First-principles data

At the DD-RSH-CAM level, ullmannite-type IrSbS (against: water) shows a calculated DD-RSH-CAM band gap of 2.01 eV.